First-principles data

Co2KS4Sc [P-3m1, trigonal]; r2SCAN meta-GGA; m_net per magnetic atom (spins free to rotate): 0.00 μB